Within r2SCAN, Cr3Al4 (I4/mmm) (remark: other calculations of this phase find no net moment) is found to have a magnetic moment per formula unit of 2.02 μB.
RbNbO3 (R3m, #160) was studied in r2SCAN+U, where its net moment equals 0.00 μB/formula unit.